| formula | space group | theory | result |
|---|---|---|---|
| FeCo₄Pt₆Cu | Pmm2 | DFT (PBEsol) | unit cell volume (Z = 1) 157.2 Å³ |
| In₃GaSbAs₃ | Pm | PET-OMAD-S (machine-learned potential) | conventional cell volume 226.4 Å³; number of formula units Z 1; volume per atom 28.30 Å³ |
| RbK₅O₃ | P3m1 | r2SCAN meta-GGA | volume of the unit cell (9 atoms) 199.8 Å³ |
| GaAl3PAs3 | Cm | DFT-LDA | conventional cell volume 351.3 Å³; number of formula units Z 2 |
| Ti2V3Cu | R-3m | HSEsol | unit cell volume (hexagonal axes) 248.6 Å³; number of atoms in the cell 18 |
| Ag₄CuAl₃ | P2/m | SevenNet-0 (machine-learned potential) | unit-cell volume 130.1 Å³; number of atoms in the cell 8 |
| PbSi₅C₆ | P-4m2 | r2SCAN meta-GGA | conventional cell volume (Z = 1) 137.2 Å³ |
| VNb₂CN₂ | Immm | MACE-MPA-0 (machine-learned potential) | volume of the conventional unit cell 124.3 Å³; number of atoms in the cell 12; volume per atom 10.36 Å³ |
| Li₅PS₄Cl₂ | Amm2 | r2SCAN meta-GGA | cell volume V (24 atoms) 441.5 Å³ |
| Co₃Cu₇ | Cm | SevenNet-l3i5 (machine-learned potential) | unit cell volume (Z = 2) 230.4 Å³ |
| TiRu₂Ag | Fm-3m | DFT (PBE) | unit cell volume (16 atoms) 242.3 Å³ |
| RuNiPd₄ | Amm2 | DFT (PBEsol) | unit cell volume (Z = 2) 165.3 Å³ |